At the r2SCAN level, LiHf3AlC4 [No. 160] shows a magnetic moment of 0.00 μB per formula unit.